DFT results

[PET-OMat-S (machine-learned potential)] orthorhombic cadmium vanadium oxide (CdV2O4) (Cmcm) (remark: not the ground state; doubtful: it relaxed to a cell whose proportions differ from the given one's by over 8%): unit cell volume = 312.5 Å³, number of atoms in the cell = 28
[PET-MAD-S 1.6 (machine-learned potential)] Ga2AlN3 (I-4m2): unit cell volume (12 atoms) = 132.7 Å³
[r²SCAN+rVV10] orthorhombic sodium palladium platinum sulfide (Na2Pd4Pt3S8) (Immm): unit cell volume (Z = 2) = 622.5 Å³
[DFT-r2SCAN] tetragonal Au3PSe4 (I-42m): unit cell volume = 391.8 Å³, number of formula units Z = 2, volume per atom = 24.49 Å³
[DFT-r2SCAN] triclinic silver gold mercury sulfide (AgAu3Hg4S4) (P-1): unit cell volume = 297.5 Å³, number of atoms in the cell = 12
[DFT-r2SCAN] cubic cesium sodium aluminum fluoride (Cs2NaAlF6) (Fm-3m): unit cell volume = 632.8 Å³, number of atoms in the cell = 40
[RPBE] orthorhombic Ag2VI3O11 (Pbca) (remark: it relaxed far from the starting structure): unit cell volume (Z = 8) = 2948 Å³, volume per atom = 21.68 Å³
[r²SCAN+rVV10] trigonal gold niobium telluride (AuNb2Te4) (P3m1): unit cell volume = 181.4 Å³, number of formula units Z = 1, volume per atom = 25.91 Å³
[r²SCAN+rVV10] orthorhombic LaTh2PS4 (Pna21): unit cell volume (32 atoms) = 764.2 Å³, volume per atom = 23.88 Å³
[DFT-r2SCAN] Sr2CaZn3 (P4/mmm): unit cell volume (6 atoms) = 165.6 Å³
[PET-OMat-S+D3(BJ) (machine-learned potential)] TeAsBr (P3m1): unit cell volume = 85.16 Å³, number of formula units Z = 1
[DFT-r2SCAN] tetragonal W9Al intermetallic (P4/mmm): unit cell volume (Z = 1) = 157.7 Å³, volume per atom = 15.77 Å³
[r²SCAN+U] orthorhombic Ti3Ru2Ir3Si2O20 (Cmm2): unit cell volume = 597.0 Å³, number of atoms in the cell = 60
[OFR2] cubic Zr3SiC (Pm-3m): unit cell volume = 88.15 Å³, number of formula units Z = 1
[r²SCAN+rVV10] monoclinic Ag8Cd4MnSn3Se12S4 (Cm): unit cell volume (64 atoms) = 1671 Å³, volume per atom = 26.11 Å³
[DFT (LDA)] orthorhombic TaNbAsP (Imm2): unit cell volume (8 atoms) = 129.1 Å³, volume per atom = 16.14 Å³